Computed values

amorphous As31Ge24Se37Te8 | r²SCAN+rVV10 (remark: a learned potential made the glass) | harmonic heat capacity (500 K): 0.305 J/(g K) | harmonic heat capacity (600 K): 0.307 J/(g K)
a-Zn28In9Ga5.9Sn2.3O54.9 | r²SCAN+rVV10 (remark: a learned potential made the glass) | harmonic heat capacity (100 K): 0.208 J/(g K) | harmonic heat capacity (150 K): 0.297 J/(g K) | harmonic heat capacity (200 K): 0.364 J/(g K) | harmonic heat capacity (250 K): 0.413 J/(g K) | harmonic heat capacity (300 K): 0.447 J/(g K) | harmonic heat capacity (400 K): 0.490 J/(g K)
a-Si28.6Mg7.1O64.3 | r²SCAN+rVV10 (remark: a learned potential made the glass) | harmonic heat capacity (100 K): 0.268 J/(g K) | harmonic heat capacity (150 K): 0.427 J/(g K) | harmonic heat capacity (200 K): 0.559 J/(g K) | harmonic heat capacity (250 K): 0.668 J/(g K) | harmonic heat capacity (300 K): 0.759 J/(g K) | harmonic heat capacity (400 K): 0.896 J/(g K)
a-InGeTe (atomic ratio In:Ge:Te = 15:27:58) | r²SCAN+rVV10 (remark: a learned potential made the glass) | harmonic heat capacity (100 K): 0.181 J/(g K) | harmonic heat capacity (150 K): 0.202 J/(g K) | harmonic heat capacity (200 K): 0.212 J/(g K) | harmonic heat capacity (250 K): 0.216 J/(g K) | harmonic heat capacity (300 K): 0.219 J/(g K) | harmonic heat capacity (400 K): 0.221 J/(g K)
CoB metallic glass (atomic ratio Co:B = 68:32) | r2SCAN (remark: a learned potential made the glass) | harmonic heat capacity (500 K): 0.529 J/(g K) | harmonic heat capacity (600 K): 0.541 J/(g K)
a-SiAsSe (atomic ratio Si:As:Se = 20:44:36) | r²SCAN+rVV10 (remark: a learned potential made the glass) | harmonic heat capacity (500 K): 0.359 J/(g K) | harmonic heat capacity (600 K): 0.363 J/(g K)
a-GeSe (atomic ratio Ge:Se = 26:74) | r²SCAN+rVV10 (remark: a learned potential made the glass) | harmonic heat capacity (100 K): 0.216 J/(g K) | harmonic heat capacity (150 K): 0.261 J/(g K) | harmonic heat capacity (200 K): 0.284 J/(g K) | harmonic heat capacity (250 K): 0.296 J/(g K) | harmonic heat capacity (300 K): 0.304 J/(g K) | harmonic heat capacity (400 K): 0.312 J/(g K)
ZrY metallic glass (atomic ratio Zr:Y = 61:39) | r2SCAN (remark: a learned potential made the glass; some cells are partly ordered) | harmonic heat capacity (500 K): 0.273 J/(g K) | harmonic heat capacity (600 K): 0.274 J/(g K)